First-principles data

## CoPS₃ (cobalt phosphorus trisulfide) (C2/m)
r2SCAN+D3 results
remark: D3 may have made this false; in its own antiferromagnetic order
total spin moment per formula unit: 0.00 μB

## Er₄Rh₇Sn₆ (Im-3m)
PBE results
remark: 4f moments left out
magnetic moment: 0.00 μB/formula unit

## Sr₇Bi₈O₂₄ (P1)
SCAN results
magnetic moment: 0.00 μB per formula unit

## CoPd₃ (I4/mmm)
r2SCAN results
net moment per formula unit: 2.93 μB

## CsCu₆O₈ (Pmmm)
r2SCAN results
remark: the magnetic order is undecided
total magnetic moment: 0.00 μB/formula unit

## KHf₂Au₃Ga₃ (P-6m2)
r2SCAN+rVV10 results
net moment: 0.00 μB/formula unit

## Ag3AsS4 (I-42m)
HSE06 results
magnetic moment per formula unit: 0.00 μB

## γ-ferric oxyhydroxide (Cmc2₁)
r2SCAN+U+rVV10 results
net magnetic moment: 0.00 μB/formula unit

## Fe7Pd (I4/mmm)
HSE12s results
remark: another spin order may be lower
magnetic moment: 21.89 μB/formula unit

## HfTi₂VO₈ (Pm)
BLYP results
remark: another spin order may be lower
total spin moment per formula unit: 1.00 μB

## VNi₂ (Fd-3m)
r2SCAN results
net moment per formula unit: 1.9 μB

## K₂NiH₄ (I4/mmm)
r2SCAN results
magnetic moment: 0.00 μB/formula unit

## ScInF₆ (P2/c)
r2SCAN+rVV10 results
total magnetic moment per formula unit: 0.00 μB

## Heusler Co₂TiAl (Fm-3m)
HSE06+D3 results
remark: in its own antiferromagnetic order
magnetic moment: 0.00 μB/formula unit

## SrCdZn (P-6m2)
r2SCAN results
magnetic moment per formula unit: 0.00 μB

## Ni₂F₅ (P-1)
r2SCAN+U results
total spin moment: 3.00 μB per formula unit

## TiMo (Cmmm)
r2SCAN results
magnetic moment per formula unit: 0.43 μB

## YCrGe₂ (Cmcm)
PBEsol results
remark: another spin order may be lower
total spin moment per formula unit: 2.67 μB

## Lu₂CuO₄ (I4/mmm)
r2SCAN+U results
total magnetic moment per formula unit: 0.00 μB

## Rh₄Fe (R-3m)
PBEsol+SOC results
remark: another spin order may be lower
total spin moment: 2.59 μB per formula unit

## Sm₂IrB₃ (P6/mmm)
r2SCAN results
remark: 4f moments left out
net moment: 0.00 μB/formula unit

## KRuPb₂O₆ (P2₁/c)
HSE06 results
remark: another spin order may be lower
magnetic moment per formula unit: 1.4 μB

## NiBSb2 (P-1)
r2SCAN+rVV10 results
magnetic moment: 0.00 μB per formula unit

## ThCr2Si2-type YIr₂Si₂
r2SCAN+rVV10 results
magnetic moment: 0.00 μB per formula unit